- LiLaS2 in Pmmn: HSE06 hybrid DFT mean atomic volume 22.1 Å^3/atom
- RuNbO4 in Pc: r2SCAN meta-GGA signed distance to the hull of all other phases (positive above) 14 meV per atom